DFT results

At the PW91 level, AuNi<sub>2</sub>Sn (Amm2) shows a unit cell volume (16 atoms) of 248.4 Å³.
At the DFT-HSE06 level, NaCrSe<sub>2</sub> (P-3m1) shows a unit cell volume (Z = 1) of 83.37 Å³.